Simulation summary

Task: estimate the DFT-LDA result for cubic MgPdF<sub>6</sub> [Pn-3].
Answer: calculated density 4.20 g/cm^3 and energy above the convex hull of competing phases 18 meV per atom
Experiment gives MgPdF6 (LiSbF6 type, R-3) a density of 4.21 g/cm³ (X-ray).

Task: estimate the r²SCAN result for tetragonal InTiWN<sub>2</sub> [P4/nmm].
Answer: calculated density 8.95 g/cm^3, atomization energy per atom 5.83 eV per atom and density of states at the Fermi energy 0.33 per eV per atom

Task: estimate the r2SCAN+rVV10 result for glassy AsTeSe (atomic ratio As:Te:Se = 49:30:21) (remark: a learned potential made the glass).
Answer: mass density (ρ) 4.96 g/cm^3

Task: estimate the rev-vdW-DF2 result for orthorhombic NaB<sub>13</sub>C<sub>2</sub> [Imma].
Answer: calculated density 2.49 g/cm^3 and energy above the convex hull of competing phases -58 meV per atom

Task: estimate the r²SCAN result for melt-quenched amorphous CoZrB (atomic ratio Co:Zr:B = 68:19:13) (remark: a learned potential made the glass).
Answer: mass density (ρ) 7.998 g/cm^3 and energy of formation ΔE<sub>f</sub> -0.087 eV per atom

Task: estimate the r²SCAN result for cubic Ru<sub>11</sub>Si<sub>5</sub> [Pm-3m].
Answer: calculated density 9.918 g/cm^3, mean nearest-neighbour distance 2.513 Å, lattice parameter a 5.941 Å and ⟨d⟩ from the Ru site to its 8 NNs 2.585 Å

Q: What does r2SCAN+rVV10 give for monoclinic Ag<sub>4</sub>NiTe<sub>4</sub> [P2<sub>1</sub>/c]?
A: The calculated density is 8.06 g/cm^3, the energy above the convex hull of competing phases is 57 meV per atom, the atomization energy per atom is 3.15 eV per atom and the density of states at the Fermi energy is 0.22 per eV per atom.

Q: What does r²SCAN give for orthorhombic Ti<sub>12</sub>Si<sub>17</sub>As<sub>7</sub> [Amm2]?
A: The calculated density is 4.83 g/cm^3, the energy above the convex hull of competing phases is 34 meV per atom, the atomization energy per atom is 4.93 eV per atom and the density of states at the Fermi energy is 0.23 per eV per atom.